Simulation summary

GaYN2 in P-4m2, #115 by PET-OMAD-S (machine-learned potential) (remark: without LO-TO splitting) => highest phonon wavenumber at q = 0 (without LO–TO splitting) 591 cm^-1
TlCl in Fm-3m, #225 by r2SCAN (remark: without LO-TO splitting) => highest phonon wavenumber at q = 0 (without LO–TO splitting) 75 cm^-1 [lab value: TlCl (Pm-3m): zone-centre TO phonon 63.7 cm⁻¹ (single crystal, 298 K)]